{"compound": "Sc5CS5", "space_group": "C2/m", "method": "r²SCAN", "perceptual lightness L*": 60, "CIE 1976 a* coordinate": 0.00, "CIELAB b*": 2, "CIE 1976 a,b chroma": 2}
{"compound": "chalcopyrite silver gallium selenide", "system": "N_Se defect", "method": "r2SCAN+rVV10 with HSE06 band edges", "remark": "further charges may be stable", "unpaired electron count at charge 0": 1, "unpaired electron count at charge -1": 0.00}
{"compound": "(112)-oriented Al3 Ga1 Mn4 surface", "space_group": "No. 47", "system": "top layer Al3 Ga1 Mn4, then Al3 Ga1 Mn4", "method": "r²SCAN", "magnetization integrated within the sphere around each topmost Mn atom [Bohr magnetons]": 3.77}
{"compound": "Ag3PTe4", "space_group": "Pmn21", "method": "r2SCAN + spin-orbit coupling", "remark": "The undoped crystal's own electrons and holes change the coefficient by 10 μV/K or more up to 10¹⁸ per cm³ at 300 K, up to 10¹⁹ at 600 K and up to 10²⁰ at 900 K, and the second set's often at heavier doping and lower temperature too. Those values hang on the gap, and on giving electrons and holes the same relaxation time. r2SCAN usually makes a gap too narrow. HSE06 gives these bands a gap of 0.52 eV", "Seebeck coefficient S of the undoped material at 600 K [μV/K]": -13, "Seebeck coefficient S of the undoped material at 900 K [μV/K]": 5}
{"compound": "Se1 Te1 W1", "space_group": "No. 187", "method": "r2SCAN+rVV10", "elastic stiffness constant C11 [GPa]": 172, "elastic stiffness constant C12 [GPa]": 32.7, "elastic stiffness constant C13 [GPa]": 11.3, "elastic stiffness constant C33 [GPa]": 47.2, "elastic stiffness constant C44 [GPa]": 17.5}
{"compound": "Ga1 In1 Lu3 N5", "space_group": "No. 44", "method": "r²SCAN", "remark": "doubtful", "harmonic mean of the directional hole effective masses [m_0]": 0.467}
{"compound": "In6 O12 W1", "space_group": "No. 148", "system": "+3% biaxial strain in the (0001) plane", "method": "r²SCAN", "strain component in the direction normal to (0001) [%]": -2.429}
{"compound": "Tl4NpF10", "space_group": "C2/m", "method": "r²SCAN", "volume per atom [A^3/atom]": 17.6}
{"compound": "Al1 Zn1 Zr2", "space_group": "No. 139", "method": "HSE12s", "density of states N(E) averaged over approximately E_F ± 0.2 eV [states/eV per atom]": 0.644, "Fermi-surface average of v_F [10⁵ m/s]": 4.140}
{"compound": "B2 In1 O6 Sc1", "space_group": "No. 148", "system": "Sn_In defect", "method": "r2SCAN with HSE06 band edges", "zero-phonon line for hole capture in charge state -1 [eV]": 3.98, "mean energy of the phonons coupled to hole capture by a centre of charge -1 [meV]": 66, "emission peak energy for radiative hole capture in charge state -1 [eV]": 2.64}
{"compound": "Br1 O1 Rb3", "space_group": "No. 221", "system": "valence-band holes", "method": "HSE06 + spin-orbit coupling", "Seebeck coefficient S at T = 600 K and doping concentration 1e+18 cm⁻³ [μV/K]": 810, "Seebeck coefficient S at T = 600 K and doping concentration 1e+19 cm⁻³ [μV/K]": 612, "Seebeck coefficient S at T = 600 K and doping concentration 1e+20 cm⁻³ [μV/K]": 414, "Seebeck coefficient S at T = 600 K and doping concentration 1e+21 cm⁻³ [μV/K]": 222}
{"compound": "Bi2 Ca2 Se5", "space_group": "No. 164", "method": "Boltzmann equation in r2SCAN+rVV10", "fraction of the phonon thermal conductivity carried by interband tunneling at 300 K (r2SCAN BTE) [%]": 6.55, "κ_ph anisotropy ratio (max/min, 300 K, r2SCAN-BTE)": 4.05, "worst-direction phonon thermal conductivity k_ph at 300 K (Boltzmann transport, r2SCAN) [W/m-K]": 0.79, "average phonon linewidth-to-frequency ratio at 300 K from the Boltzmann transport equation with r2SCAN [%]": 1.94, "average lattice thermal conductivity at 300 K from the Boltzmann transport equation with r2SCAN [W/m-K]": 2.38}